DFT results

Crystal; Space group; Case; Functional; min. optical phonon freq. at Γ (imag. as negative) [1/cm]
ordered Sc0.5Al0.5N; Cm; on the lattice of ScGaN2; HSE06; 160.8
LiRh2Ga; Fm-3m; -; r²SCAN; 164.6